Simulation summary

According to r2SCAN meta-GGA, Nb2Rh2InSb in I-42d has a cell volume of 468.5 Å³, a number of atoms in the cell of 24 and a volume per atom of 19.52 Å³.
According to PBE0, BNT in P4mm, tetragonal has a cell volume V of 128.3 Å³ and a number of formula units Z of 1.
At the r2SCAN meta-GGA level, ZnSnF4 in P-1, triclinic shows a conventional cell volume (Z = 2) of 163.6 Å³.
According to r2SCAN meta-GGA, HfIr2Ga in I4/mmm, tetragonal has a volume of the unit cell (Z = 2) of 124.6 Å³ and a volume per atom of 15.58 Å³.
According to PET-MAD-S 1.6 (machine-learned potential), InGaAl4As6 in P3m1 has a unit cell volume of 285.6 Å³ and a number of atoms in the cell of 12.
At the PET-OMAD-S (machine-learned potential) level, In2BAl5N8 in Cm, monoclinic shows a unit-cell volume (Z = 2) of 351.5 Å³.
At the revPBE level, GaScN2 in C2/m, monoclinic shows a unit cell volume of 174.9 Å³ and a number of formula units Z of 4.
According to DFT (PBE), triclinic samarium orthoborate has a unit cell volume of 244.4 Å³, a number of atoms in the cell of 20 and a volume per atom of 12.22 Å³.
At the DFT (PBE) level, Co2IrAl3 in P-3m1, trigonal shows a volume of the conventional unit cell (Z = 1) of 74.02 Å³ and a volume per atom of 12.34 Å³.
According to MACE-MPA-0 (machine-learned potential), TaNb11 in Immm, orthorhombic has a volume of the unit cell of 438.5 Å³ and a number of atoms in the cell of 24.
According to EAM (force field), WMo3 in P4/mmm has a conventional cell volume of 63.02 Å³ and a number of formula units Z of 1.
At the r2SCAN meta-GGA level, ErFe3Co2 in P6/mmm, hexagonal shows a unit-cell volume (Z = 1) of 85.62 Å³.